Simulation summary

crystal & space group & system & method & remark & result \\
\hline
monoclinic Ba2ThBe2As4 & No. 12 & - & hybrid DFT (HSE06) & - & calculated direct band gap 0.88 eV; calculated E_gap with SO coupling 0.59 eV; calculated lowest direct energy gap with spin–orbit effects 0.84 eV \\
triclinic C6H8N2O6 & No. 2 & - & r²SCAN+rVV10 & - & stiffness coefficient c45 3.9 GPa; stiffness coefficient c46 4.0 GPa; stiffness coefficient c56 4.5 GPa \\
orthorhombic Ba3CaH7 & No. 63 & - & DFT (r2SCAN) & - & E_f -0.6 eV/atom \\
monoclinic MgZn2Te3 & No. 9 & missing Te atom, site 4a at 0.37 0.24 0.63 & r²SCAN+rVV10 with HSE06 band edges & further charges may be stable & (+2/0) thermodynamic transition level above the valence band edge 1.14 eV; (+2/0) thermodynamic transition level below the conduction band edge 1.45 eV \\
tetragonal YBiS & No. 129 & - & hybrid DFT (HSE06) & - & calculated electronic band gap 0.0 eV \\
monoclinic Cu2HgAl2S5 & No. 8 & - & DFT (PBEsol) & - & average volume per atom 19 Å^3/atom \\
non-crystalline B50C50 (at.%, ρ = 2.099 g/cm³) & - & - & r²SCAN+rVV10 & a learned potential made the glass; this method failed its lab check; its conductivities tend to be low & diffuson thermal conductivity (Allen-Feldman) at room temperature 1.63 W/m-K; thermal diffusivity κ/(ρc) at room temperature 0.794 mm²/s \\
orthorhombic KSF5 & No. 62 & - & r²SCAN + SOC & - & spin-orbit-induced spin splitting in the valence band 0.00 meV; spin-splitting parameter α of the valence band 0.00 eV Å; conduction-band spin splitting 0.00 meV; conduction band spin splitting parameter α_c 0.00 eV Å \\
rhombohedral Tl2PbBe2F8 & No. 166 & - & r²SCAN+rVV10 & - & energy offset between the first and second valence bands 0.17 eV \\
monoclinic Mg3Ru5P4 & No. 6 & - & DFT (r2SCAN) & - & L* (CIELAB colour) 75; a* (CIELAB colour) 1; b* value -1; chroma in the CIE L*a*b* colour space 2 \\
Mg4Pt7Si6 & Im-3m & - & DFT (r2SCAN) & - & magnesium electric field gradient (V_zz) 3.12 ×10²¹ V/m²; quadrupole asymmetry parameter for magnesium 0.00; magnitude of C_Q(Mg) 15.0 MHz; highest zero-field quadrupole resonance frequency of the Mg nuclei 4.51 MHz; silicon electric field gradient (V_zz) -0.50 ×10²¹ V/m²; quadrupole asymmetry parameter for silicon 0.00 \\
PrLuO3 perovskite & - & - & DFT (r2SCAN) & 4f levels left out & energy above the ground-state hull 0.0 meV per atom; ρ 8.37 g/cm³ \\